{"compound": "orthorhombic Sr₂NiGa₅Si", "space_group": "#63", "method": "r2SCAN", "cell volume (Z = 4) [Å³]": 723.6}
{"compound": "NaCu2VSe4", "space_group": "P-42m", "method": "MACE-MPA-0 (machine-learned potential)", "unit cell volume [Å³]": 227.2, "number of atoms in the cell": 8}
{"compound": "rhombohedral LuAlO₃ (lutetium orthoaluminate)", "space_group": "#161", "method": "PBEsol", "cell volume V (hexagonal axes) [Å³]": 303.4, "number of atoms in the cell": 30}
{"compound": "tetragonal Hf₄MnSb₂", "space_group": "#140", "method": "r2SCAN", "conventional cell volume (Z = 4) [Å³]": 620.2}
{"compound": "NaNbO3", "space_group": "R3m", "method": "SevenNet-l3i5 (machine-learned potential)", "unit-cell volume (hexagonal axes) [Å³]": 196.0, "number of formula units Z": 3}
{"compound": "SrCaMn4Ge4", "space_group": "Cmmm", "method": "r2SCAN", "cell volume V [Å³]": 403.4, "number of atoms in the cell": 20}
{"compound": "cubic Pr₁₂Ni₆Ga", "space_group": "#204", "method": "r2SCAN", "cell volume [Å³]": 1020, "number of formula units Z": 2}
{"compound": "tetragonal AuCu₂PSe₄", "space_group": "#121", "method": "PBEsol", "cell volume V (Z = 2) [Å³]": 338.1}
{"compound": "galena (PbS)", "space_group": "Fm-3m", "method": "MS2", "volume of the unit cell (Z = 4) [Å³]": 209.3, "volume per atom [Å³]": 26.16}
{"compound": "BiSb3STe5", "space_group": "Cm", "method": "PBE+D3(BJ)", "unit cell volume [Å³]": 609.7, "number of formula units Z": 2, "volume per atom [Å³]": 30.48}
{"compound": "cubic Li₃WBr₆", "space_group": "#225", "method": "PBEsol", "unit cell volume [Å³]": 1060, "number of formula units Z": 4}
{"compound": "thiourea (thiocarbamide) phase VI", "space_group": "#62", "method": "r2SCAN+D3(BJ)", "unit-cell volume (96 atoms) [Å³]": 996.8}